* Li5Be12Al12 in I-43m, #217: r2SCAN signed spin polarisation of the current (majority +, minority −) 0.00 %, smallest unscreened plasma frequency for any polarisation direction 3.75 eV, free-carrier plasma frequency along the direction where it is highest 3.75 eV, ρλ 26.2 10⁻¹⁶ Ω m², best-axis ρλ product 26.2 10⁻¹⁶ Ω m², product of bulk resistivity and mean free path along the least favourable axis 26.2 10⁻¹⁶ Ω m²
* Zr4BN3 in Pm-3m, #221: r2SCAN signed spin polarisation of the current (majority +, minority −) 0.00 %, smallest unscreened plasma frequency for any polarisation direction 5.34 eV, free-carrier plasma frequency along the direction where it is highest 5.34 eV, ρλ 12.5 10⁻¹⁶ Ω m², best-axis ρλ product 12.5 10⁻¹⁶ Ω m², product of bulk resistivity and mean free path along the least favourable axis 12.5 10⁻¹⁶ Ω m²
* CuZn in P-6m2, #187: r2SCAN+rVV10 signed spin polarisation of the current (majority +, minority −) 0.00 %, Fermi velocity (RMS average) 11.62 10⁵ m/s, smallest unscreened plasma frequency for any polarisation direction 8.74 eV, ρλ 7.4 10⁻¹⁶ Ω m², best-axis ρλ product 7.3 10⁻¹⁶ Ω m², product of bulk resistivity and mean free path along the least favourable axis 7.6 10⁻¹⁶ Ω m²
* Ta4Co8Ga3Al in Pm-3m: r2SCAN signed spin polarisation of the current (majority +, minority −) 100 %, smallest unscreened plasma frequency for any polarisation direction 3.20 eV, free-carrier plasma frequency along the direction where it is highest 3.20 eV, ρλ 25.6 10⁻¹⁶ Ω m², best-axis ρλ product 25.6 10⁻¹⁶ Ω m², product of bulk resistivity and mean free path along the least favourable axis 25.6 10⁻¹⁶ Ω m²